Simulation summary

Task: estimate the r²SCAN+D3(BJ) result for monoclinic C20H8Se2 [P21/c].
Answer: unit cell volume 648.5 Å³ and number of formula units Z 2

Q: What does r2SCAN give for monoclinic MnInSi [P21]?
A: The unit cell volume (18 atoms) is 318.6 Å³.

Q: What does PBEsol give for cubic ScNi3Al4 [Im-3m]?
A: The unit cell volume is 217.3 Å³ and the number of formula units Z is 2.

Q: What does SG4 give for Sn3Ge3S2Se2Te2 [Cm]?
A: The unit cell volume (24 atoms) is 586.1 Å³.

Q: What does Stillinger-Weber (force field) give for CdZnSe2 [P-4m2]?
A: The conventional cell volume is 100.4 Å³ and the number of atoms in the cell is 4.

Q: What does r2SCAN give for tetragonal DyPdIn5 [P4/mmm]?
A: The unit cell volume is 162.4 Å³ and the number of formula units Z is 1.

Q: What does HSEsol give for tetragonal Pt8NiPd [P4/m] (remark: doubtful)?
A: The volume of the conventional unit cell (Z = 1) is 145.7 Å³.

Q: What does HSE12s give for tetragonal RbCo2Se2 [I4/mmm] (remark: doubtful)?
A: The cell volume V (Z = 2) is 236.1 Å³.

Q: What does PET-OMAD-S (machine-learned potential) give for tetragonal Mg3La4Ge [P4/mmm]?
A: The unit-cell volume (8 atoms) is 229.0 Å³.

Task: estimate the r2SCAN result for monoclinic CaMg9Al3 [C2/m].
Answer: cell volume 572.3 Å³, number of formula units Z 2 and volume per atom 22.01 Å³

Q: What does rSCAN give for trigonal InAlP2 [P3m1]?
A: The unit-cell volume is 91.72 Å³ and the number of formula units Z is 1.

Task: estimate the r2SCAN result for monoclinic MnSbO4 [P2/c].
Answer: volume of the conventional unit cell 131.2 Å³ and number of formula units Z 2

Task: estimate the MACE-MPA-0 (machine-learned potential) result for tetragonal ZrTa2Ga4 [I4/mmm].
Answer: volume of the unit cell (14 atoms) 239.2 Å³

Task: estimate the r2SCAN result for SrCu2In [R-3m].
Answer: volume of the conventional unit cell (hexagonal axes, 12 atoms) 277.9 Å³ and volume per atom 23.16 Å³

Q: What does HSE12s give for AgTaN2 [I-42d]?
A: The unit-cell volume is 238.9 Å³ and the number of atoms in the cell is 16.

Task: estimate the r2SCAN result for cubic W4Si3 [I-43d].
Answer: volume of the unit cell (Z = 4) 418.9 Å³

Q: What does RPBE give for orthorhombic SiGeO4 [C2221]?
A: The unit-cell volume is 360.0 Å³ and the number of formula units Z is 4.

Task: estimate the r2SCAN result for MoPt2 [Cmmm].
Answer: unit-cell volume (6 atoms) 92.25 Å³

Task: estimate the PBE result for AlP [P63/mmc].
Answer: volume of the unit cell (Z = 2) 79.71 Å³

Q: What does r2SCAN give for tetragonal GdY(PO4)2 [I-4m2]?
A: The unit cell volume is 292.6 Å³ and the number of atoms in the cell is 24.

Q: What does r2SCAN give for Hf2Mo2N [P4/mmm]?
A: The volume of the conventional unit cell (80 atoms) is 1215 Å³ and the volume per atom is 15.19 Å³.

Q: What does HSE06 give for monoclinic Mo5Al [C2/m]?
A: The cell volume V (12 atoms) is 183.3 Å³.

Q: What does PET-MAD-S 1.6 (machine-learned potential) give for tetragonal NaGaF4 [I-4m2]?
A: The unit-cell volume is 153.7 Å³, the number of atoms in the cell is 12 and the volume per atom is 12.81 Å³.

Task: estimate the r2SCAN result for Sm2TiO5 [Pnma].
Answer: cell volume (32 atoms) 455.7 Å³

Q: What does MACE-MPA-0 (machine-learned potential) give for tetragonal Ag5Zn2 [I4/mmm]?
A: The conventional cell volume is 238.6 Å³ and the number of atoms in the cell is 14.

Q: What does HSE06 give for tetragonal LaInOSe2 [P4/nmm]?
A: The cell volume (Z = 2) is 229.3 Å³.

Q: What does r²SCAN+D3(BJ) give for Au2SnTe3 [Cmc21] (remark: doubtful: the cells may differ in a second way, such as a distortion that only some of them made, so their differences needn't come from the stated change)?
A: The volume of the conventional unit cell is 768.8 Å³ and the number of formula units Z is 4.

Q: What does r2SCAN give for orthorhombic HfAu [Pmma]?
A: The cell volume (Z = 2) is 76.50 Å³ and the volume per atom is 19.12 Å³.

Q: What does vdW-DF2 give for trigonal LaZrCo2Si2 [P-3m1]?
A: The unit cell volume (6 atoms) is 112.9 Å³.

Task: estimate the rigid-ion Morse (force field) result for orthorhombic BaGd2NiO5 [Immm].
Answer: volume of the conventional unit cell (Z = 2) 259.5 Å³

Task: estimate the rev-vdW-DF2 result for 4Hc-tantalum(IV) selenide [P63mc].
Answer: unit-cell volume 263.0 Å³, number of atoms in the cell 12 and volume per atom 21.92 Å³

Task: estimate the HSE06 result for Cu6Sn5 [C2/c].
Answer: volume of the unit cell 790.7 Å³ and number of formula units Z 4